Computed values

Crystal & Space group & Theory & Result & experimental value \\
\hline
Tl₂HgO₂ & #14 & r²SCAN+rVV10 & formation energy relative to the convex hull 30 meV atom⁻¹; atomization energy per atom 2.84 eV/atom; mass per unit volume 10.09 g/cm3; energy of formation including the spin-orbit interaction -0.568 eV/atom & - \\
Pb2FePaO8 & Cmmm & r2SCAN meta-GGA & formation energy relative to the convex hull 81 meV atom⁻¹; atomization energy per atom 5.17 eV/atom; mass per unit volume 8.46 g/cm3; energy of formation including the spin-orbit interaction -1.858 eV/atom & - \\
ammineite (Cu(NH₃)₂Cl₂) & - & r²SCAN+rVV10 & formation energy relative to the convex hull 30 meV atom⁻¹; atomization energy per atom 3.37 eV/atom; mass per unit volume 2.43 g/cm3 & Cu(NH3)2Cl2 (phase not stated): density = 2.32 g/cm³ (298 K) \\
Sr₂CrNpO₆ & #87 & r²SCAN+U & formation energy relative to the convex hull 11 meV atom⁻¹; mass per unit volume 6.94 g/cm3; energy of formation including the spin-orbit interaction -3.166 eV/atom & - \\
NiFe₃Sn₂(PO₄)₆ & #146 & r²SCAN+U & formation energy relative to the convex hull 86 meV atom⁻¹; mass per unit volume 3.92 g/cm3; energy of formation including the spin-orbit interaction -2.127 eV/atom & - \\
TlYCu₂F₈ & #97 & r2SCAN meta-GGA & formation energy relative to the convex hull 37 meV atom⁻¹; atomization energy per atom 4.46 eV/atom; mass per unit volume 5.52 g/cm3; energy of formation including the spin-orbit interaction -2.696 eV/atom & - \\
RbK3Mg2Ge2 & Pm & r2SCAN meta-GGA & formation energy relative to the convex hull 52 meV atom⁻¹; atomization energy per atom 1.96 eV/atom; mass per unit volume 2.29 g/cm3 & - \\
Ag₂HgGeSe₂S₂ & #5 & r²SCAN+rVV10 & formation energy relative to the convex hull 21 meV atom⁻¹; atomization energy per atom 3.09 eV/atom; mass per unit volume 6.15 g/cm3; energy of formation including the spin-orbit interaction -0.250 eV/atom & - \\
Sr₂ThZrN₄ & #10 & r2SCAN meta-GGA & formation energy relative to the convex hull 51 meV atom⁻¹; atomization energy per atom 5.79 eV/atom; mass per unit volume 7.01 g/cm3; energy of formation including the spin-orbit interaction -1.500 eV/atom & - \\
LiSrBrCl₂ & #11 & r²SCAN+rVV10 & formation energy relative to the convex hull 81 meV atom⁻¹; atomization energy per atom 3.93 eV/atom; mass per unit volume 2.95 g/cm3 & - \\
CaAg2SiTe4 & I-42m & r²SCAN+rVV10 & formation energy relative to the convex hull 83 meV atom⁻¹; atomization energy per atom 3.39 eV/atom; mass per unit volume 5.10 g/cm3; energy of formation including the spin-orbit interaction -0.454 eV/atom & - \\
LaCoNi₄ & #65 & r2SCAN meta-GGA & formation energy relative to the convex hull 35 meV atom⁻¹; atomization energy per atom 4.72 eV/atom; mass per unit volume 8.42 g/cm3 & - \\
CeAgH₂Br₈ & #2 & r²SCAN+rVV10 & formation energy relative to the convex hull 30 meV atom⁻¹; atomization energy per atom 2.87 eV/atom; mass per unit volume 4.31 g/cm3 & - \\
AgScF₄ & #14 & r2SCAN meta-GGA & formation energy relative to the convex hull 25 meV atom⁻¹; atomization energy per atom 4.94 eV/atom; mass per unit volume 4.44 g/cm3 & - \\
gallium orthoniobate & #12 & r2SCAN meta-GGA & formation energy relative to the convex hull 0.0 meV atom⁻¹; atomization energy per atom 6.00 eV/atom; mass per unit volume 5.04 g/cm3 & - \\
(NO2)AsF6 & C2/m & r²SCAN+rVV10 & formation energy relative to the convex hull 0.0 meV atom⁻¹; atomization energy per atom 3.58 eV/atom; mass per unit volume 3.26 g/cm3 & - \\